TiRhAs (No. 189)
functional: LDA (VWN)
density of states within about 0.2 eV of the Fermi energy: 0.633 states/eV per atom

BaAuSF (Cmme), O on F's site
functional: HSE06
(1−/0) acceptor level above the valence band: 0.05 eV
(1−/0) acceptor level below the conduction band: 2.31 eV

half-Heusler TiPtSn (No. 216)
functional: r2SCAN
bulk modulus B0: 151 GPa

SrIn2P2 (No. 11)
functional: r²SCAN+rVV10
elastic constant C46: 1.9 GPa

PbPa2F11 (Ibam)
functional: r2SCAN
degree of transport spin polarisation: 100 %

AuScSnTe3 (No. 63)
functional: r²SCAN+rVV10
number of 5d electrons per gold atom in filled states: 9.6
EF-referenced center of mass of the occupied Au 5d partial DOS: -5.24 eV
number of 3d electrons per scandium atom in filled states: 1.8
EF-referenced center of mass of the occupied Sc 3d partial DOS: -2.74 eV
number of 5s electrons per tin atom in filled states: 1.9
EF-referenced center of mass of the occupied Sn 5s partial DOS: -6.76 eV

ordered CdTe0.5Se0.5 (No. 160), n-type carriers
functional: r²SCAN + SOC
remark: The undoped crystal's own electrons and holes change the coefficient by 10 μV/K or more up to 10¹⁸ per cm³ at 900 K, and the second set's often at heavier doping and lower temperature too. Those values hang on the gap, and on giving electrons and holes the same relaxation time. r2SCAN usually makes a gap too narrow. HSE06 gives these bands a gap of 0.77 eV
S at carrier concentration 1e+18 cm⁻³ and T = 600 K: -281 μV/K
S at carrier concentration 1e+19 cm⁻³ and T = 600 K: -124 μV/K

Cu2NbAs2 (No. 164)
functional: r2SCAN
atomic volume: 16.3 Å3/atom

La2NbAsO8 (No. 119)
functional: r²SCAN+rVV10
atomic volume: 15.6 Å3/atom

Pd3In8Ga (No. 221)
functional: r2SCAN
formation energy per atom: -0.38 eV atom⁻¹

VMn2Co (P4/mmm)
functional: r2SCAN
magnitude of CQ(Mn): 7.63 MHz
highest zero-field quadrupole resonance frequency of the Mn nuclei: 2.29 MHz
EFG Vzz (Co): 0.13 ×10²¹ V/m²
EFG asymmetry (Co): 0.00
magnitude of CQ(Co): 1.30 MHz
highest zero-field quadrupole resonance frequency of the Co nuclei: 0.279 MHz

Hf2Ge(112) deposited on Be2C(111)
functional: r²SCAN+rVV10
remark: this method failed a lab check: work of separation
ideal work of separation: 1.72 J/m2

La2ZnFeO6 (No. 148), calculated at 300 K
functional: r²SCAN+U
median mean free path of heat carriers: 0.91 nm
median group speed of heat-conducting phonon modes: 2.3 km/s
median phonon scattering time for heat-carrying modes: 0.42 ps

Fe3Rh4Ge (No. 123)
functional: r²SCAN + SOC
magnetocrystalline anisotropy constant: -1.21 MJ/m³
MAE: -0.27 meV per magnetic atom
spin-only saturation magnetization μ₀M_s: 0.42 T

Sc2NiSi2 (No. 127)
functional: r2SCAN
computed VBM–CBM gap: 0.00 eV

TaNb6Rh (No. 38)
functional: r2SCAN
interband ε2 at 3 eV: 16
interband ε2 at 5 eV: 17

MAX-phase Ti2GaN
functional: r2SCAN
computed VBM–CBM gap: 0.00 eV

glassy Si0.71Sc0.29OxNy (N/(N+O) = 0.18)
functional: HSE06
remark: a learned potential made the glass
computed Eg including tail states: 4.425 eV

diamond cubic Si (Fd-3m), Ge on Si's site next to S on Si's site
functional: HSE06
total magnetic moment in charge state +2: 0 μB
total magnetic moment in charge state +1: 1 μB
total magnetic moment in charge state 0: 0 μB

Ti4PtC2 (Cmcm)
functional: r2SCAN
Ti 3d projected DOS at the Fermi level (states/eV per Ti atom): 0.60
Pt 5d projected DOS at the Fermi level (states/eV per Pt atom): 0.24
C 2p projected DOS at the Fermi level (states/eV per C atom): 0.078

NiIrSbO6 (No. 102), calculated at 600 K
functional: r²SCAN+U
frequency at which the normalised accumulated lattice thermal conductivity for 100 nm crystallites reaches 50%: 101 cm^-1
frequency at which the normalised accumulated lattice thermal conductivity for 100 nm crystallites reaches 90%: 215 cm^-1

ZrIrCuZn (No. 119)
functional: r2SCAN
ρλ figure of merit for basal-plane transport: 19.35 10⁻¹⁶ Ω m²
product of resistivity and electron mean free path along the c direction: 17.29 10⁻¹⁶ Ω m²

Ca3AgGa2 (No. 65)
functional: r2SCAN
maximum ρλ over the transport axes: 13.8 ×10⁻¹⁶ Ω m²

α-NaFeO2-type SrHfN2 (No. 166)
functional: r2SCAN
lowest optical-branch frequency at the BZ center (negative for an imaginary mode): 86.20 cm^-1
direction-averaged lattice contribution to the thermal conductivity at 300 K: 7.657 W m-1 K-1
in-plane (⊥ c) lattice thermal conductivity at 300 K: 8.441 W m-1 K-1
c-axis phonon thermal conductivity κph at T = 300 K: 6.090 W m-1 K-1
κl,avg (300 K, no isotope scattering): 7.698 W m-1 K-1